DFT results

Mg4In7Ga [No. 2] was studied in r²SCAN, where its resistivity–mean free path product along the worst axis equals 12.9 ×10⁻¹⁶ Ω m².
Within r²SCAN, Ca3Ag4In [No. 123] is found to have a resistivity–mean free path product along the worst axis of 17.2 ×10⁻¹⁶ Ω m².
Sr2Mg3Cu2 [No. 12] was studied in r²SCAN, where its resistivity–mean free path product along the worst axis equals 22.1 ×10⁻¹⁶ Ω m².
Within r²SCAN, Sc7Hf2 [No. 162] is found to have a resistivity–mean free path product along the worst axis of 31.8 ×10⁻¹⁶ Ω m².
Rh3IrPt2 [No. 123] was studied in r²SCAN, where its resistivity–mean free path product along the worst axis equals 11.1 ×10⁻¹⁶ Ω m².
Within r²SCAN, Y8Rh3Pt2 [No. 65] is found to have a resistivity–mean free path product along the worst axis of 21.6 ×10⁻¹⁶ Ω m².
CaPtZn2Ge [No. 44] was studied in r²SCAN, where its resistivity–mean free path product along the worst axis equals 13.5 ×10⁻¹⁶ Ω m².
Pd9Cu3B5 [No. 189] was studied in r²SCAN, where its resistivity–mean free path product along the worst axis equals 39.6 ×10⁻¹⁶ Ω m².
ZrIrSn [No. 189] was studied in r²SCAN, where its resistivity–mean free path product along the worst axis equals 382 ×10⁻¹⁶ Ω m².
Within r²SCAN, Sc4SiSe3 [No. 139] is found to have a resistivity–mean free path product along the worst axis of 27.2 ×10⁻¹⁶ Ω m².
Within r²SCAN, Hf2AgAu [No. 99] is found to have a resistivity–mean free path product along the worst axis of 22.2 ×10⁻¹⁶ Ω m².
ScMo6S8 [No. 1] was studied in r²SCAN, where its resistivity–mean free path product along the worst axis equals 54.6 ×10⁻¹⁶ Ω m².
Within r²SCAN, Ca3Ag8Zn [No. 160] is found to have a resistivity–mean free path product along the worst axis of 18.4 ×10⁻¹⁶ Ω m².
Within r²SCAN, Hf6RuZn5 [No. 65] is found to have a resistivity–mean free path product along the worst axis of 101 ×10⁻¹⁶ Ω m².
Within r²SCAN, Sr4Cu3In [No. 25] is found to have a resistivity–mean free path product along the worst axis of 38.7 ×10⁻¹⁶ Ω m².
TiSbSe4 [No. 12] was studied in r²SCAN+rVV10, where its resistivity–mean free path product along the worst axis equals 93.0 ×10⁻¹⁶ Ω m².
AsTe3 [No. 65] was studied in r²SCAN+rVV10, where its resistivity–mean free path product along the worst axis equals 8.06 ×10⁻¹⁶ Ω m².
Within r²SCAN, CoRh6Pd [No. 12] is found to have a resistivity–mean free path product along the worst axis of 11.2 ×10⁻¹⁶ Ω m².
Within r²SCAN, ScZr14Ti [No. 38] is found to have a resistivity–mean free path product along the worst axis of 32.9 ×10⁻¹⁶ Ω m² and a degree of transport spin polarisation of -5 %.
Within r²SCAN, Mo2Mn4Zn3C3 [No. 15] is found to have a resistivity–mean free path product along the worst axis of 275 ×10⁻¹⁶ Ω m².
Within r²SCAN, ZrInGa2 [No. 123] is found to have a resistivity–mean free path product along the worst axis of 12.0 ×10⁻¹⁶ Ω m².
Within r²SCAN, Pd3InBi2 [No. 63] is found to have a resistivity–mean free path product along the worst axis of 16.4 ×10⁻¹⁶ Ω m².
Within r²SCAN, BaSr4Pd [No. 12] is found to have a resistivity–mean free path product along the worst axis of 57.7 ×10⁻¹⁶ Ω m² and a degree of transport spin polarisation of -10 %.
Within r²SCAN, MnCu5Zn6 [No. 71] is found to have a resistivity–mean free path product along the worst axis of 11.1 ×10⁻¹⁶ Ω m² and a degree of transport spin polarisation of 54 %.